Calculated properties

| Compound | Symmetry | Theory | Remark | Result |
|---|---|---|---|---|
| c-boron nitride | - | LAK | - | unit-cell volume 47.71 Å³; number of atoms in the cell 8 |
| LuSeF | R-3m, rhombohedral | DFT-PBEsol | - | unit-cell volume (hexagonal axes, 18 atoms) 352.9 Å³ |
| C11H20N2O3 | P1, triclinic | r²SCAN+D3(BJ) | doubtful: the cell isn't fully relaxed | unit-cell volume 292.6 Å³; number of formula units Z 1 |
| YPaRu2 | Fm-3m, cubic | DFT-r2SCAN | - | unit-cell volume (16 atoms) 317.3 Å³ |
| cubic strontium difluoride | Fm-3m, cubic | OFR2 | - | unit-cell volume (Z = 4) 190.9 Å³ |
| Mg2Cd2Se3S | Pmm2 | DFT (LDA) | - | unit-cell volume 161.3 Å³; number of formula units Z 1 |
| Na2MoO4 | Fd-3m | rev-vdW-DF2 | - | unit-cell volume 758.2 Å³; number of formula units Z 8 |
| NiPt7Si8 | Pm | DFT-r2SCAN | - | unit-cell volume (16 atoms) 235.2 Å³; volume per atom 14.70 Å³ |
| ScZr5N6 | C2/m, monoclinic | r²SCAN+D3(BJ) | - | unit-cell volume 283.3 Å³; number of formula units Z 2 |
| CdInPTe | R3m | DFT-PBEsol | - | unit-cell volume (hexagonal axes, 12 atoms) 352.9 Å³ |
| Sr3CaZr4O12 | P-42m, tetragonal | DFT-PBEsol | - | unit-cell volume (20 atoms) 271.2 Å³ |
| Sr2SiSe2S2 | P21/m | r²SCAN+rVV10 | - | unit-cell volume (14 atoms) 364.4 Å³ |
| SnCoGe | Pbca, orthorhombic | DFT-PBE | - | unit-cell volume 452.6 Å³; number of atoms in the cell 24 |
| Y3CO | Fddd | DFT-r2SCAN | - | unit-cell volume (80 atoms) 1507 Å³ |
| CuMgZnAlSe4 | I-4, tetragonal | DFT-r2SCAN | - | unit-cell volume 368.2 Å³; number of formula units Z 2 |
| Na2CuAg3 | P63/mmc, hexagonal | DFT-r2SCAN | - | unit-cell volume 231.7 Å³; number of atoms in the cell 12 |